When ZnHoCsTe3 in Cmcm is calculated with DFT-PBEsol, the unit cell volume is 832.6 Å³ and the number of formula units Z is 4.
When BeCdPH in P3m1 is calculated with HSEsol, the cell volume (Z = 1) is 51.96 Å³.
We ran DFT-PBEsol on Y3CsGe5 in Cmcm and found that its volume of the unit cell is 943.6 Å³, its number of atoms in the cell is 36 and its volume per atom is 26.21 Å³.
We ran r²SCAN+rVV10 on NbBaO2F3 in P4/nmm and found that its unit cell volume (Z = 2) is 192.4 Å³.
When VC in P-6m2 is calculated with PBE+rVV10L, the unit-cell volume is 18.58 Å³ and the number of atoms in the cell is 2.
When Cu2GeTeSe2 in Cmc21 is calculated with DFT-r2SCAN, the unit cell volume is 556.7 Å³ and the number of atoms in the cell is 24.
We ran DFT-r2SCAN on CuBiBaSe3 in Pnma and found that its unit cell volume (24 atoms) is 648.7 Å³ and its volume per atom is 27.03 Å³.
When Ag2NaSbS4 in I-42m is calculated with DFT (LDA), the conventional cell volume (Z = 2) is 379.4 Å³ and the volume per atom is 23.71 Å³.
When W3VB2 in Cm is calculated with DFT-r2SCAN, the unit cell volume is 142.1 Å³ and the number of formula units Z is 2.
When Tc2OsCrSr4O12 in P21 is calculated with DFT-r2SCAN, the cell volume V (Z = 2) is 484.8 Å³.
When GaIn2As3 in Imm2 is calculated with PET-MAD-S 1.6+D3(BJ) (machine-learned potential), the unit-cell volume (12 atoms) is 312.7 Å³.
When InBi3S6 in R3m is calculated with optB86b-vdW, the volume of the unit cell (hexagonal axes, Z = 3) is 754.8 Å³.
When TiTa3C4 in Pmmm is calculated with PET-MAD-S 1.6 (machine-learned potential), the cell volume is 86.99 Å³, the number of atoms in the cell is 8 and the volume per atom is 10.87 Å³.
When RuHfZr4 in P4/mmm is calculated with optB88-vdW, the volume of the unit cell (6 atoms) is 125.8 Å³.
When RuB in P-6m2 is calculated with TPSS, the conventional cell volume is 20.15 Å³ and the number of formula units Z is 1.
When CuAl5Se8 in F-43m is calculated with DFT-r2SCAN, the unit cell volume (Z = 4) is 1172 Å³ and the volume per atom is 20.93 Å³.
We ran r²SCAN-L on chalcopyrite CdSiAs2 and found that its unit cell volume is 386.9 Å³, its number of formula units Z is 4 and its volume per atom is 24.18 Å³.
When WCl4 in C2/m is calculated with DFT-PBE, the unit cell volume (20 atoms) is 588.8 Å³ and the volume per atom is 29.44 Å³.
When cubic perovskite HfSrO3 is calculated with DFT-PBEsol, the unit cell volume (5 atoms) is 68.71 Å³.
We ran vdW-DF3-opt2 on Ga2InP2As in I-4m2 and found that its unit-cell volume (12 atoms) is 277.5 Å³.
When SnTi2 in P63/mmc is calculated with PET-OMat-S (machine-learned potential), the conventional cell volume (Z = 2) is 110.5 Å³.
We ran RPBE on hcp K and found that its unit cell volume (2 atoms) is 134.2 Å³ and its volume per atom is 67.09 Å³.
When InAgPdPt in Pmmm is calculated with DFT-r2SCAN, the unit cell volume is 66.73 Å³, the number of atoms in the cell is 4 and the volume per atom is 16.68 Å³.
We ran DFT-r2SCAN on Li3O in P21/m and found that its conventional cell volume is 926.4 Å³, its number of atoms in the cell is 80 and its volume per atom is 11.58 Å³.
When RuCaB in P4/nmm is calculated with DFT-r2SCAN, the cell volume V is 128.2 Å³ and the number of formula units Z is 2.
When La5LiSi4 in Amm2 is calculated with DFT-PBEsol, the volume of the unit cell (20 atoms) is 530.1 Å³.
We ran GFN1-xTB (tight binding) on B1 InN and found that its cell volume (Z = 4) is 114.8 Å³.
We ran DFT-r2SCAN on Pt5Cu2Ga in Pbam and found that its volume of the conventional unit cell (16 atoms) is 227.5 Å³ and its volume per atom is 14.22 Å³.
When VAl3O6 in P21/m is calculated with r²SCAN+U, the volume of the conventional unit cell (Z = 2) is 197.2 Å³.
When TiZrPb2O6 in I4mm is calculated with DFT (LDA), the unit cell volume (20 atoms) is 259.0 Å³ and the volume per atom is 12.95 Å³.
When perovskite NiLuO3 in Pnma is calculated with DFT-r2SCAN, the unit cell volume (20 atoms) is 203.8 Å³.
When PtSe6Br2 in P-1 is calculated with r²SCAN+rVV10, the cell volume (Z = 1) is 243.1 Å³.